Ag4V2O7 [Pbca] | PBE+U (remark: it relaxed far from the starting structure) | cell parameter a: 11.535 Å | b-axis lattice constant: 15.094 Å | length of lattice vector c: 18.958 Å
alpha-quartz germanium dioxide [P3121, #152], magnesium replacing germanium | PBE0 (remark: the host may rearrange around Mg_Ge(0); the host may rearrange around Mg_Ge(+1)) | charge-state transition level (0/+) referenced to the VBM: 1.11 eV
orthorhombic Ru5WTa6 [Immm, #71] | DFT (r2SCAN) | principal component of the electric field gradient at the tungsten site: 1.87 ×10²¹ V/m² | asymmetry parameter of the electric field gradient at W: 0.84
Na2Te(110) deposited on CuGaS2(110) | r²SCAN+rVV10 | separation work: 0.614 J/m2 | shortest film–substrate distance: 2.65 Å | interfacial dipole: -1.61 eV
tetragonal NiCo2Fe [I-4m2, #119] | r²SCAN + spin-orbit coupling | Ni orbital moment for magnetization along the c axis: 0.039 μB | orbital contribution to the Ni magnetic moment with spins oriented along the a axis: 0.035 μB
monoclinic TeSe2 [C2, #5], electrons as charge carriers | HSE06 + spin-orbit coupling | Seebeck coefficient at 300 K and a carrier concentration of 1e+18 cm⁻³: -338 uV/K | Seebeck coefficient at 300 K and a carrier concentration of 1e+19 cm⁻³: -157 uV/K | Seebeck coefficient at 300 K and a carrier concentration of 1e+20 cm⁻³: -69 uV/K | Seebeck coefficient at 300 K and a carrier concentration of 1e+21 cm⁻³: -53 uV/K
monoclinic In5MoZr6 [P2/m, #10] | DFT (r2SCAN) | principal component of the electric field gradient at the molybdenum site: -1.93 ×10²¹ V/m² | asymmetry parameter of the electric field gradient at Mo: 0.03 | absolute value of eQV_zz/h at the molybdenum nucleus: 1.03 MHz | highest-frequency Mo NQR line: 0.308 MHz
Lu3AgO6 [P-1] | DFT (r2SCAN) | shortest Ag–O distance: 2.00 Å | shortest Lu–O distance: 2.17 Å
trigonal CrIn2Te4 [P-3m1, #164] | r²SCAN+rVV10 | calculated electronic band gap Eg with SOC included: 0.00 eV
rhombohedral bismuth telluride | r²SCAN+rVV10, quasi-harmonic to first order | direction-averaged linear expansion coefficient αL(300 K) computed with the r2SCAN functional: 13.2 10⁻⁶/K | mean αL (r²SCAN, 300–1000 K): 13.3 10⁻⁶/K | r2SCAN Grüneisen parameter γ at 300 K: 0.92 | r2SCAN thermal pressure coefficient at 300 K: 1.07 MPa/K; vs experiment: linear thermal expansion coefficient = 16 10⁻⁶/K (tetradymite, 300 K), Grüneisen parameter = 1.5
triclinic C12H8Cl5NO [P-1, #2] | r²SCAN+rVV10 | principal component of the electric field gradient at the oxygen site: 15.3 ×10²¹ V/m² | asymmetry parameter of the electric field gradient at O: 0.67 | absolute value of eQV_zz/h at the oxygen nucleus: 9.44 MHz | highest-frequency O NQR line: 2.64 MHz | principal component of the electric field gradient at the nitrogen site: -7.30 ×10²¹ V/m² | asymmetry parameter of the electric field gradient at N: 0.12
orthorhombic Al3Ca4Si [Pmm2, #25] | DFT (r2SCAN) | absorptive part of the interband relative permittivity at 0.5 eV: 14 | absorptive part of the interband relative permittivity at 0.75 eV: 13 | absorptive part of the interband relative permittivity at 1 eV: 15 | absorptive part of the interband relative permittivity at 1.25 eV: 21 | absorptive part of the interband relative permittivity at 1.5 eV: 17 | absorptive part of the interband relative permittivity at 2 eV: 16
trigonal NbAl3Sr3Si2O14 [P321, #150] | r²SCAN shifted to the HSE06 gap | real part of the refractive index at 589 nm with the electric field perpendicular to c: 1.76 | real part of the refractive index for E ∥ c at 589 nm: 1.79
epsilon-gallium selenide, Ga 2p, reference: gallium, in space group 64 | DFT (r2SCAN) | EB referred to the valence-band maximum (VBM): 1117.21 eV | binding energy shift ΔEB: 0.81 eV | ΔBE (initial-state contribution): -0.08 eV | final-state part of the XPS binding energy shift: 0.89 eV
tetragonal Ga4BaSb2O12 [I4/m, #87] | DFT (r2SCAN) | mean on-site force constant Φii of Ba: 60 N/m | mean on-site force constant Φii of Ga: 285 N/m | mean on-site force constant Φii of Sb: 611 N/m | mean on-site force constant Φii of O: 241 N/m
BaAg2Hg2O4 [P4/nbm], holes | r²SCAN + spin-orbit coupling | Seebeck coefficient at 300 K and a carrier concentration of 1e+18 cm⁻³: 562 uV/K | Seebeck coefficient at 300 K and a carrier concentration of 1e+19 cm⁻³: 365 uV/K | Seebeck coefficient at 300 K and a carrier concentration of 1e+20 cm⁻³: 180 uV/K | Seebeck coefficient at 300 K and a carrier concentration of 1e+21 cm⁻³: 58 uV/K